{"compound": "K3TlTiO2F4", "space_group": "#107", "method": "r2SCAN+rVV10", "calculated min. direct gap [eV]": 2.69}
{"compound": "Y2ZnPtO6", "space_group": "P21/c", "method": "HSE06 hybrid DFT", "calculated min. direct gap [eV]": 3.56, "calculated E_g^SOC [eV]": 3.49, "calculated direct band gap with SOC [eV]": 3.49}
{"compound": "SrScF5", "space_group": "#71", "method": "r2SCAN meta-GGA", "calculated min. direct gap [eV]": 7.26}
{"compound": "Sr3Mg2Cu2Sb4", "space_group": "#164", "method": "HSE06 hybrid DFT", "calculated min. direct gap [eV]": 1.57, "calculated E_g^SOC [eV]": 0.59, "calculated direct band gap with SOC [eV]": 1.39}
{"compound": "K2UBr6", "space_group": "#162", "method": "HSE06 hybrid DFT", "calculated min. direct gap [eV]": 3.16}
{"compound": "RbGeSbO5", "space_group": "Pna21", "method": "r2SCAN meta-GGA", "calculated min. direct gap [eV]": 3.20}
{"compound": "TlBSe3", "space_group": "#9", "method": "HSE06 hybrid DFT", "calculated min. direct gap [eV]": 2.19, "calculated E_g^SOC [eV]": 1.57, "calculated direct band gap with SOC [eV]": 2.06}
{"compound": "TmMo2O7F", "space_group": "P2/c", "method": "HSE06 hybrid DFT", "remark": "4f levels left out", "calculated min. direct gap [eV]": 4.58}
{"compound": "RbAg2Cl3", "space_group": "#71", "method": "HSE06 hybrid DFT", "calculated min. direct gap [eV]": 3.74, "calculated E_g^SOC [eV]": 2.79}
{"compound": "Na3TiF8", "space_group": "Cmcm", "method": "r2SCAN meta-GGA", "calculated min. direct gap [eV]": 2.43}
{"compound": "FrAl5S8", "space_group": "#12", "method": "r2SCAN meta-GGA", "calculated min. direct gap [eV]": 2.88, "calculated E_g^SOC [eV]": 2.40, "calculated direct band gap with SOC [eV]": 2.88}
{"compound": "VO2(M1)", "space_group": "#14", "method": "HSE06 hybrid DFT", "calculated min. direct gap [eV]": 1.55}
{"compound": "KTiF4", "space_group": "Pnma", "method": "HSE06 hybrid DFT", "calculated min. direct gap [eV]": 3.50}
{"compound": "BaZn2As2", "space_group": "Pnma", "method": "HSE06+D3", "calculated min. direct gap [eV]": 0.71, "ρ_calc [g/cm³]": 6.29, "energy above the lowest-energy combination of other phases [meV per atom]": -131}
{"compound": "TlScSe2", "space_group": "#166", "method": "HSE06 hybrid DFT", "calculated min. direct gap [eV]": 2.00}
{"compound": "CsAuSiS3", "space_group": "C2/m", "method": "HSE06 hybrid DFT", "calculated min. direct gap [eV]": 3.20, "calculated E_g^SOC [eV]": 2.78, "calculated direct band gap with SOC [eV]": 3.12}
{"compound": "SrCaHgPb", "space_group": "#216", "method": "HSE06 hybrid DFT", "calculated min. direct gap [eV]": 0.36, "calculated E_g^SOC [eV]": 0.00}
{"compound": "A-type Pr2O3", "system": "single point on the r2SCAN geometry", "method": "G0W0 from PBE", "remark": "4f levels left out", "calculated min. direct gap [eV]": 5.89}
{"compound": "MgO", "space_group": "#225", "method": "HSE06 hybrid DFT", "calculated min. direct gap [eV]": 6.61, "measured": "band gap = 7.8 eV (direct)"}
{"compound": "Ge5SeS4", "space_group": "C2/m", "method": "HSE06 hybrid DFT", "calculated min. direct gap [eV]": 0.14, "calculated E_g^SOC [eV]": 0.13, "calculated direct band gap with SOC [eV]": 0.13}
{"compound": "FrSeH", "space_group": "I4/m", "method": "HSE06 hybrid DFT", "calculated min. direct gap [eV]": 3.71, "calculated E_g^SOC [eV]": 3.53, "calculated direct band gap with SOC [eV]": 3.53}
{"compound": "H6TeO6", "space_group": "P21/c", "method": "HSE06 hybrid DFT", "calculated min. direct gap [eV]": 5.51, "calculated E_g^SOC [eV]": 5.52, "calculated direct band gap with SOC [eV]": 5.52}
{"compound": "ZnAlAsS", "space_group": "#160", "method": "HSE06 hybrid DFT", "calculated min. direct gap [eV]": 2.30}
{"compound": "ClF·HF", "space_group": "#4", "method": "HSE06 hybrid DFT", "calculated min. direct gap [eV]": 4.07}
{"compound": "β-BiAsO4", "method": "HSE06 hybrid DFT", "calculated min. direct gap [eV]": 4.55, "calculated E_g^SOC [eV]": 3.84}
{"compound": "SbBO3", "space_group": "#9", "method": "HSE06 hybrid DFT", "calculated min. direct gap [eV]": 4.96, "calculated E_g^SOC [eV]": 4.66, "calculated direct band gap with SOC [eV]": 4.85}
{"compound": "CsRb2UF8", "space_group": "#119", "method": "HSE06 hybrid DFT", "calculated min. direct gap [eV]": 3.40}
{"compound": "Be2Si5H10", "space_group": "#2", "method": "HSE06 hybrid DFT", "calculated min. direct gap [eV]": 3.42}
{"compound": "NaTl2SbTe3", "space_group": "#198", "method": "HSE06 hybrid DFT", "calculated min. direct gap [eV]": 1.29}
{"compound": "NpTaO6", "space_group": "C2/m", "method": "HSE06 hybrid DFT", "calculated min. direct gap [eV]": 2.67, "calculated E_g^SOC [eV]": 2.21, "calculated direct band gap with SOC [eV]": 2.38}
{"compound": "α-K2ZnBr4", "method": "HSE06 hybrid DFT", "calculated min. direct gap [eV]": 4.95}
{"compound": "Na7VO6", "space_group": "#198", "method": "r2SCANh", "calculated min. direct gap [eV]": 3.31, "ρ_calc [g/cm³]": 2.65, "energy above the lowest-energy combination of other phases [meV per atom]": 30}